DFT results

Formula  Space group  Theory  Electronic heat capacity coefficient γ [mJ/(mol K²)]
Nb8Ag  I4/mmm, No. 139  PBEsol+DMFT  23.013